{"formula": "Y3PtAl3Si2", "sg": "P-62m", "xc": "r²SCAN", "mean imaginary part of the interband dielectric function from 800 to 2500 nm": 16}
{"formula": "Cu2GaPd5", "sg": "Pbam", "xc": "r²SCAN", "mean imaginary part of the interband dielectric function from 800 to 2500 nm": 52}
{"formula": "La4GeSe3", "sg": "I4/mmm", "xc": "r2SCAN+rVV10", "mean imaginary part of the interband dielectric function from 800 to 2500 nm": 5.4}
{"formula": "Ga3NiSc2", "sg": "Cm", "xc": "r²SCAN", "mean imaginary part of the interband dielectric function from 800 to 2500 nm": 34}
{"formula": "Mg3Rh3Sb", "sg": "R-3m", "xc": "r²SCAN", "mean imaginary part of the interband dielectric function from 800 to 2500 nm": 31}
{"formula": "V4Mo3Ru", "sg": "P4/mmm", "xc": "r²SCAN", "mean imaginary part of the interband dielectric function from 800 to 2500 nm": 47}
{"formula": "Cu4Rh2Sr", "sg": "I4/mmm", "xc": "r²SCAN", "mean imaginary part of the interband dielectric function from 800 to 2500 nm": 36}
{"formula": "NbRh4In3", "sg": "I4/mmm", "xc": "r²SCAN", "mean imaginary part of the interband dielectric function from 800 to 2500 nm": 31}
{"formula": "P2Ru4Y", "sg": "P42/mnm", "xc": "r²SCAN", "mean imaginary part of the interband dielectric function from 800 to 2500 nm": 40}
{"formula": "Pd3AgHg2", "sg": "Cmmm", "xc": "r²SCAN", "mean imaginary part of the interband dielectric function from 800 to 2500 nm": 20}
{"formula": "Pt6InGa", "sg": "P4/mmm", "xc": "r²SCAN", "mean imaginary part of the interband dielectric function from 800 to 2500 nm": 26}
{"formula": "HfZr2NiRu2Al3", "sg": "Amm2", "xc": "r²SCAN", "mean imaginary part of the interband dielectric function from 800 to 2500 nm": 40}
{"formula": "P2Ru3Sc3Si", "sg": "P-62m", "xc": "r²SCAN", "mean imaginary part of the interband dielectric function from 800 to 2500 nm": 8.5}
{"formula": "Ir2Nb3Rh", "sg": "P4/mmm", "xc": "r²SCAN", "mean imaginary part of the interband dielectric function from 800 to 2500 nm": 21}
{"formula": "MgNiIr2", "sg": "Cm", "xc": "r²SCAN", "mean imaginary part of the interband dielectric function from 800 to 2500 nm": 59}
{"formula": "SiWZr", "sg": "Pnma", "xc": "r²SCAN", "mean imaginary part of the interband dielectric function from 800 to 2500 nm": 36}